ErS (space group Fm-3m) by r2SCAN => imaginary dielectric function ε_2 (interband only) at 0.5 eV 5.4, imaginary dielectric function ε_2 (interband only) at 0.75 eV 2.3, imaginary dielectric function ε_2 (interband only) at 1 eV 1.5, imaginary dielectric function ε_2 (interband only) at 1.25 eV 1.5, imaginary dielectric function ε_2 (interband only) at 1.5 eV 1.3, imaginary dielectric function ε_2 (interband only) at 2 eV 1.2
Mn3Pt (space group P63/mmc, #194) by r2SCAN => imaginary dielectric function ε_2 (interband only) at 0.5 eV 40, imaginary dielectric function ε_2 (interband only) at 0.75 eV 37, imaginary dielectric function ε_2 (interband only) at 1 eV 28, imaginary dielectric function ε_2 (interband only) at 1.25 eV 26, imaginary dielectric function ε_2 (interband only) at 1.5 eV 25, imaginary dielectric function ε_2 (interband only) at 2 eV 23
MoIr2Zn (space group P4/mmm, #123) by r2SCAN => imaginary dielectric function ε_2 (interband only) at 3 eV 21, imaginary dielectric function ε_2 (interband only) at 5 eV 10
YPd2Zn4 (space group P42/mnm, #136) by r2SCAN => imaginary dielectric function ε_2 (interband only) at 0.5 eV 88, imaginary dielectric function ε_2 (interband only) at 0.75 eV 47, imaginary dielectric function ε_2 (interband only) at 1 eV 34, imaginary dielectric function ε_2 (interband only) at 1.25 eV 25, imaginary dielectric function ε_2 (interband only) at 1.5 eV 21, imaginary dielectric function ε_2 (interband only) at 2 eV 15
Ca2RuRhGe2 (space group P-4m2, #115) by r2SCAN => imaginary dielectric function ε_2 (interband only) at 0.5 eV 3.4, imaginary dielectric function ε_2 (interband only) at 0.75 eV 2.5, imaginary dielectric function ε_2 (interband only) at 1 eV 22, imaginary dielectric function ε_2 (interband only) at 1.25 eV 27, imaginary dielectric function ε_2 (interband only) at 1.5 eV 20, imaginary dielectric function ε_2 (interband only) at 2 eV 17
Mg3Au2Sn (space group P4/mmm) by r2SCAN => imaginary dielectric function ε_2 (interband only) at 3 eV 5.1, imaginary dielectric function ε_2 (interband only) at 5 eV 2.2
V12RuGe3 (space group Pmmm, #47) by r2SCAN => imaginary dielectric function ε_2 (interband only) at 3 eV 20, imaginary dielectric function ε_2 (interband only) at 5 eV 10
SrPd6Bi4 (space group P-6m2, #187) by r2SCAN => imaginary dielectric function ε_2 (interband only) at 3 eV 9.5, imaginary dielectric function ε_2 (interband only) at 5 eV 6.8